| Crystal | Space group | System | Method | Harmonic heat capacity at 298 K by PBEsol [J/(mol K)] |
|---|---|---|---|---|
| Au2Pb5Tb | P4/nmm | - | PBEsol, harmonic, at constant volume | 197.6 |
| Bi2OsZr6 | P-62m | element: Os | PBEsol, harmonic, at constant volume | 216.0 |
| Na2TiF6 (sodium fluorotitanate) | P-31m | - | PBEsol, harmonic, at constant volume | 190.8 |
| stannite-type CdCu2SiTe4 | - | element: Cu | PBEsol, harmonic, at constant volume | 189.6 |